{"formula": "calcite-type vanadium(III) borate", "sg": "R-3c", "case": "transition: Curie", "xc": "r2SCAN+U fit to orders, Monte Carlo", "Curie temperature from energy mapping [K]": 57, "measured": "Curie temperature = 32.5 K (calcite type)"}